tetragonal ZnCo3Fe8O16 (space group P-4m2, #115) / r²SCAN+U / total magnetic moment per atom 1.11 Bohr magnetons per atom
monoclinic LiLaSnTe3 (space group P2_1/m, #11) / r²SCAN+rVV10 / abs(CQ) for La 27.7 MHz / La NQR frequency ν_NQR (highest line) 5.73 MHz / electric field gradient Vzz at Sn -5.41 ×10²¹ V/m² / η of the EFG at Sn 0.46
tetragonal La2Rh4Ge3Sb (space group P-4m2, #115) / DFT (r2SCAN) / 5p-projected electron count per Sb site in the occupied bands 3.1 / EF-referenced center of mass of the occupied Sb 5p partial DOS -4.01 eV
hexagonal La(0001) on top of La2SiO5(010), coincidence cell 2 / r²SCAN+rVV10 with HSE06 band edges (remark: this method failed a lab check: a barrier's change between two metals on one substrate) / electron Schottky barrier 1.39 eV / hole Schottky barrier 4.85 eV